| Compound | Functional | Remark | Calculated pressure [GPa] |
|---|---|---|---|
| amorphous Si92H8 at 2.414 g/cm³ | r2SCAN+rVV10 | a learned potential made the glass | 4.2 |